Computed values

When GaGeSr in P-6m2 is calculated with r2SCAN meta-GGA, the magnetic moment per formula unit is 0.00 μB.